{"formula": "Th3P4-type Th3Sb4", "xc": "r²SCAN and r²SCAN+rVV10", "low-frequency dielectric constant": 36.0}
{"formula": "Ba3Al2Sn2", "sg": "Immm", "xc": "DFT (r2SCAN)", "energy below which phonons contribute half of the electrical resistivity at 77 K [meV]": 11}
{"formula": "Na14Mn2O9", "sg": "P-3", "xc": "r²SCAN+U", "vibrational Helmholtz energy A_vib at 50 K [meV/atom]": 47, "vibrational Helmholtz energy A_vib at 100 K [meV/atom]": 45, "vibrational Helmholtz energy A_vib at 200 K [meV/atom]": 34, "vibrational Helmholtz energy A_vib at 298 K [meV/atom]": 13, "vibrational Helmholtz energy A_vib at 600 K [meV/atom]": -90, "vibrational Helmholtz energy A_vib at 1000 K [meV/atom]": -284}
{"formula": "MgCdTeSe", "sg": "R3m", "case": "Co on Mg's site", "xc": "r²SCAN+rVV10 with HSE06 band edges", "ZPL for capture of a valence-band hole (initial charge state -1) [eV]": 1.45, "reorganisation energy λ for hole capture by a centre of charge -1 [eV]": 0.19, "mean energy of the phonons coupled to hole capture by a centre of charge -1 [meV]": 22, "lower bound on the electron–phonon coupling strength (Huang–Rhys S) for hole capture at defect charge -1": 8.7, "classical barrier for nonradiative hole capture in charge state -1 [eV]": 2.02, "vertical emission energy for radiative hole capture by the -1 state [eV]": 1.25}
{"formula": "α-strontium orthophosphate", "xc": "DFT (r2SCAN)", "S11 + S12 at 0 K [1/TPa]": 5.30, "elastic compliance S13 at 0 K [1/TPa]": -1.44, "elastic compliance S33 at 0 K [1/TPa]": 5.99}
{"formula": "ordered MoPtSe2.5Te1.5", "sg": "P3m1", "xc": "optB88-vdW", "remark": "doubtful: the average over energy may be far from the value at the Fermi level itself, and can even change the other way", "density of states within about 0.4 eV of the Fermi energy [states/eV per atom]": 0.603}
{"formula": "Fe–Si–B–P metallic glass (66 at.% Fe, 17 at.% Si, 8 at.% B and 9 at.% P)", "xc": "DFT (r2SCAN)", "remark": "a learned potential made the glass", "mass density [g cm⁻³]": 6.687, "average CN": 11.755, "average bond distance [Å]": 2.503, "energy of formation [eV/atom]": -0.097}
{"formula": "C4H14N2O10S2V", "sg": "P-1", "xc": "r²SCAN+U+rVV10", "mean V spin magnetic moment including the spin polarization it induces [Bohr magnetons]": 1}